Simulation summary

spinel MgNi2O4 was studied in r²SCAN, where its net magnetic moment equals 0.29 μB/atom.
Within r2SCAN+rVV10, monoclinic ordered In0.125Al0.875Sb in C2, No. 5 is found to have a net magnetic moment of 0.00 μB/atom.
Within r2SCAN+rVV10, GeSb3Se6 in R3 is found to have a net magnetic moment of 0.00 μB/atom.
trigonal Ni3Pd2Cu in P-3m1, No. 164 (at 3 gigapascals) was studied in r²SCAN, where its net magnetic moment equals 0.51 μB/atom.
Within r2SCAN+U, MnIr2O5 in P63/mmc is found to have a net magnetic moment of 0.00 μB/atom.
rhombohedral RbIn2TiCl6 in R3, No. 146 (-1.5% isotropic strain within the (0001) plane) was studied in HSE06, where its net magnetic moment equals 0.10 μB/atom.
Within r²SCAN, Eu(OH)At in Pnma is found to have a net magnetic moment of 1.75 μB/atom.
Within optB86b-vdW, zircon-type yttrium chromate(V) is found to have a net magnetic moment of 0.17 μB/atom.
tetragonal YTiSn in P4/nmm, No. 129 was studied in r²SCAN, where its net magnetic moment equals 0.20 μB/atom.
orthorhombic HfWO4 in Cmmm, No. 65 was studied in r2SCAN+U, where its net magnetic moment equals 0.00 μB/atom.
orthorhombic La2FeO5 in Pnma, No. 62 was studied in r2SCAN+U, where its net magnetic moment equals 0.50 μB/atom.
trigonal K2FeS2F in P-3m1, No. 164 was studied in r²SCAN, where its net magnetic moment equals 0.00 μB/atom.
monoclinic UTiI6 in C2/m, No. 12 was studied in r2SCAN+U+rVV10, where its net magnetic moment equals 0.50 μB/atom.
cubic Ni2GaO4 in Fd-3m, No. 227 was studied in r2SCAN+U, where its net magnetic moment equals 0.43 μB/atom.
Within r2SCAN+rVV10, C16H28CoN2O8 in P-1 is found to have a net magnetic moment of 0.05 μB/atom.
Within PBE+U, h-lutetium manganite in P6_3cm, No. 185 is found to have a net magnetic moment of 0.27 μB/atom.
monoclinic Hf2Co2Ni5 in C2/m, No. 12 was studied in r²SCAN (remark: the magnetic order is undecided), where its net magnetic moment equals 0.00 μB/atom.
tetragonal RuCoCuAl in P4mm, No. 99 (shear strain of +3% between the [001] and [110] directions) was studied in PBEsol+SOC, where its net magnetic moment equals 0.39 μB/atom.
Within r2SCAN+U, CaV3O4 in Cmmm is found to have a net magnetic moment of 0.00 μB/atom.
Within HSE06, monoclinic Ba3AlN3 in C2/m, No. 12 is found to have a net magnetic moment of 0.00 μB/atom.
trigonal CrTeCl in P3m1, No. 156 was studied in r2SCAN+rVV10, where its net magnetic moment equals 0.00 μB/atom.
Within r²SCAN, hexagonal Ra6EuCl2F12 in P-6, No. 174 is found to have a net magnetic moment of 0.33 μB/atom.
monoclinic Sr2ScNpO6 in P2_1/c, No. 14 was studied in r²SCAN, where its net magnetic moment equals 0.00 μB/atom.
Hf2FeIn in P4/mmm was studied in HSE06, where its net magnetic moment equals 0.21 μB/atom.